DFT results

Within DFT-r2SCAN, YCuSnSe3 in Cmcm, #63 is found to have a r2SCAN-calculated gap in the absence of spin-orbit effects of 1.22 eV.